Computed values

compound, space group, case, theory, remark, r2SCAN energy of CH4 fragments coadsorbed on neighboring sites [eV]
HoCoSi, Pnma, (101) surface, DFT-r2SCAN, "on (101), nearest to Co and Ho", -0.21